First-principles data

formula & space group & functional & remark & result \\
\hline
beta-pearl ash & C2/c & r2SCAN & elastically unstable & elastic constant (C11) 79.0 GPa; elastic constant (C12) 30.8 GPa; elastic constant (C13) 24.6 GPa; elastic constant (C22) 80.1 GPa; elastic constant (C23) 26.5 GPa; elastic constant (C33) 40.5 GPa \\
GaAl5 & Cmmm & r2SCAN & - & elastic constant (C11) 127 GPa; elastic constant (C12) 68.7 GPa; elastic constant (C13) 66.7 GPa; elastic constant (C22) 124 GPa; elastic constant (C23) 72.6 GPa; elastic constant (C33) 116 GPa \\
B4MoTa & Immm & r2SCAN & - & elastic constant (C11) 622 GPa; elastic constant (C12) 135 GPa; elastic constant (C13) 237 GPa; elastic constant (C22) 612 GPa; elastic constant (C23) 240 GPa; elastic constant (C33) 405 GPa \\
CuH12I4N4 & C2/m & r²SCAN+rVV10 & - & elastic constant (C44) -0.3 GPa; elastic constant (C55) 4.9 GPa; elastic constant (C66) 9.1 GPa; elastic constant (C15) -0.5 GPa; elastic constant (C25) -2.6 GPa; elastic constant (C35) 5.5 GPa \\